{"compound": "1T-ZrSe2", "space_group": "P-3m1", "method": "revPBE", "remark": "it relaxed far from the starting structure", "maximum Gamma-point phonon wavenumber with the LO-TO correction [cm^-1]": 246}
{"compound": "gallium nitride", "method": "r²SCANh", "maximum Gamma-point phonon wavenumber with the LO-TO correction [cm^-1]": 756, "measured": "zone-centre LO phonon = 92.5 meV (wurtzite, E1 (LO perpendicular))"}
{"compound": "B1 rubidium fluoride", "method": "HSEsol", "maximum Gamma-point phonon wavenumber with the LO-TO correction [cm^-1]": 274, "long-wavelength LO phonon frequency ω_LO [cm^-1]": 274, "measured": "zone-centre LO phonon = 289 cm⁻¹ (rock salt)"}
{"compound": "cadmium silicon phosphide chalcopyrite", "method": "RPBE", "maximum Gamma-point phonon wavenumber with the LO-TO correction [cm^-1]": 473}
{"compound": "cubic barium fluoride", "space_group": "Fm-3m", "method": "PBE0", "maximum Gamma-point phonon wavenumber with the LO-TO correction [cm^-1]": 337, "long-wavelength LO phonon frequency ω_LO [cm^-1]": 337, "measured": "zone-centre LO phonon = 331 cm⁻¹ (fluorite, 298 K)"}